Compound; Space group; Theory; Result
Cr4WF12; #139; r2SCAN+U; electron effective mass 1.40 m0
ScMg2Co; #99; r2SCAN; "d_NN(Sc–Co) 2.65 Å; d_NN(Mg–Co) 2.72 Å; minimum Mg–Mg interatomic distance 3.16 Å"